Computed values

MnRuIr4 in Pmmm by DFT-r2SCAN => elastic stiffness C44 203 GPa, elastic stiffness C55 138 GPa, elastic stiffness C66 242 GPa
F-43m InAs(100) on Fd-3m Ge(100) by r2SCAN+rVV10 with HSE06 band edges => ΔEv (InAs relative to Ge) -0.912 eV, ΔEc (InAs relative to Ge) -1.29 eV; vs observed: the interface of Ge with InAs: valence band offset 0.33 eV (Ge's edge is the higher, Ge overlayer on f substrate, photoemission)
cubic GaTaF6 in Fm-3m, (100) slab, F-terminated, with GaTaF4 beneath, from the bulk band edges by DFT-HSE06 => conduction band minimum below the vacuum level 2.9 eV
monoclinic TiMo2S5Se in Cm, 2D sheet, 2-layer stack by DFT-r2SCAN (remark: doubtful) => VBM depth below vacuum 6.1 eV
monoclinic Mg3RhGa3 in C2/m by DFT-r2SCAN => Im ε_inter at ħω = 0.5 eV 89, Im ε_inter at ħω = 0.75 eV 59, Im ε_inter at ħω = 1 eV 36, Im ε_inter at ħω = 1.25 eV 28, Im ε_inter at ħω = 1.5 eV 24, Im ε_inter at ħω = 2 eV 18
Gd2Ti2O7 in Cmc21 by DFT-r2SCAN => shortest Ti–O bond length 1.74 angstrom, shortest Gd–O bond length 2.29 angstrom
rhombohedral Ga2Al2P3Sb in R3m, +4.5% shear, axes [0001] and [1-100] by MACE-MPA-0 (machine-learned potential) => lowest zone-center optical phonon frequency (negative if imaginary) 49.36 1/cm
orthorhombic CaMgSi2 in Pnma by DFT-r2SCAN => plasma frequency 2.14 eV, Fermi velocity vF (rms) 4.42 ×10⁵ m/s, ρ0 × λ 51.2 ×10⁻¹⁶ Ω m², minimum plasma frequency 2.06 eV, ωp,max 2.22 eV, ρ0λ along the best axis 44.5 ×10⁻¹⁶ Ω m²
ErAu2/diamond(100) metal-semiconductor junction by r2SCAN with HSE06 band edges (remark: this method failed its lab check; 4f levels left out) => φBn 4.76 eV, φBp 0.54 eV
orthorhombic NaPd3H2 in Cmmm by DFT-r2SCAN => DOS at the Fermi level 0.24 per eV per atom
orthorhombic CsKCuSb in Cmcm by r2SCAN+rVV10 => mean atomic volume 35 Å³ per atom
rhombohedral In7P3As3Sb in R3m by PET-MAD-S 1.6 (machine-learned potential) (remark: metallic, and in good metals electrons carry most of the heat; the lattice part leaves out scattering by electrons, so may be too high) => lowest zone-center optical phonon frequency (negative if imaginary) 24.54 1/cm, mean κ_lat (T = 300 K) 12.51 W/(m K), 300 K lattice thermal conductivity (LTC) transverse to the c axis 13.31 W/(m K), c-axis lattice thermal conductivity at room temperature 10.91 W/(m K), average lattice thermal conductivity of the isotopically pure crystal at room temperature 12.54 W/(m K)